Simulation summary

* TiIr₄Zn₂Ga [P4/mmm]: r2SCAN unit cell volume 110.6 Å³, number of formula units Z 1
* La₅CuAg₄ [P4/mmm]: r2SCAN unit cell volume (Z = 1) 270.4 Å³
* Zn₃Sn₂SiP₆ [C2]: r²SCAN+rVV10 unit cell volume (24 atoms) 505.2 Å³
* Hf₂Ru₅OsAl₄ [P-3m1]: r2SCAN unit cell volume 175.2 Å³, number of formula units Z 1
* MgIn₂Ge₃O₁₀ [Amm2]: r2SCAN unit cell volume (Z = 2) 412.8 Å³
* Cs₃AuC₄N₄ [R3c]: HSE06 unit cell volume (hexagonal axes, Z = 6) 1918 Å³
* Sn₆GeAs₇ [R-3]: r2SCAN unit cell volume (hexagonal axes, Z = 3) 972.3 Å³, volume per atom 23.15 Å³
* TaNbW2Se8 [Pmm2]: PBE+D3(BJ) unit cell volume (12 atoms) 245.9 Å³
* Co5Ni2Cu [P3m1]: LDA unit cell volume 80.95 Å³, number of formula units Z 1, volume per atom 10.12 Å³
* Sr₃SF₃ [R-3]: r2SCAN unit cell volume (hexagonal axes) 924.8 Å³, number of formula units Z 6
* B6N5P [P-6m2]: rev-vdW-DF2 unit cell volume 122.2 Å³, number of formula units Z 1
* Hf₃NbCN₂ [Imm2]: r2SCAN unit cell volume (Z = 2) 184.8 Å³, volume per atom 13.20 Å³
* MgHgBi [Pnma]: r2SCAN unit cell volume (12 atoms) 325.3 Å³
* Zr₂CSe MAX phase: r²SCAN+rVV10 unit cell volume (8 atoms) 131.0 Å³
* Ta₂RuCoNi₄ [Cmmm]: SevenNet-l3i5 (machine-learned potential) unit cell volume (Z = 2) 205.9 Å³
* Zr₂Sn [I4/mcm]: r2SCAN unit cell volume (Z = 4) 275.1 Å³
* SrGa₂O₃Cl₂ [P-3]: r²SCANh unit cell volume (Z = 2) 251.7 Å³, volume per atom 15.73 Å³
* tetragonal YOCl [P4/nmm]: r²SCAN+D4 unit cell volume (Z = 2) 100.4 Å³
* pyrite FeS₂: AM05 unit cell volume 151.6 Å³, number of formula units Z 4
* RuNiGe2 [Pmn21]: PBEsol unit cell volume 111.3 Å³, number of atoms in the cell 8
* MgHf₂In₃ [P4/mmm]: HSE06 unit cell volume 131.2 Å³, number of formula units Z 1, volume per atom 21.87 Å³
* Ra₂Mg₄Se₅S [C2]: HSE06 unit cell volume (24 atoms) 638.2 Å³
* MgCuSn [F-43m]: AM05+SOC unit cell volume (12 atoms) 233.6 Å³
* Ag₂InGaSe₄ [I-42m]: PBEsol unit cell volume 412.0 Å³, number of formula units Z 2